Computed values

r2SCAN gives MgGa3 in Pm-3m an absorption of a small sphere in water (400 to 700 nm) of 4.1 μm²/μm³ and an absorption of a small sphere in water (700 to 1350 nm) of 0.79 μm²/μm³.
r2SCAN predicts that Cu₅AgAl₂ in Pbam has a states at the Fermi level of 0.29 per eV per atom.
r2SCAN predicts that ScHf₂P in Cmcm has a mean Bader charge (Sc) of 1.34 e, a mean Bader charge (Hf) of 0.35 e and a mean Bader charge (P) of -2.04 e.
r2SCAN+rVV10 gives Cs₂Te₂ in P6̄2m a mean Bader basin volume (Cs) of 42.6 Å³ and a mean Bader basin volume (Te) of 54.3 Å³.
HSE06 gives Y₂O₂(O₂) in C2/m a calculated least direct gap of 5.87 eV, a calculated band gap with spin-orbit coupling of 5.66 eV, a density of 5.22 g/cm³ and an energy above competing phases of 27 meV/atom.
r2SCAN predicts that Y₂Cu₃AuAl₄ in P4̄m2 has a volume of 18 Å³/atom.
r2SCAN gives KSr(CO₃)₂ in C2/c a nearest neighbours (C–O) of 1.27 Å, a nearest neighbours (Sr–O) of 2.50 Å and a nearest neighbours (K–O) of 2.81 Å.
r2SCAN predicts that cattierite (CoS₂) (remark: without LO-TO splitting) has a top optical phonon of 428 cm-1.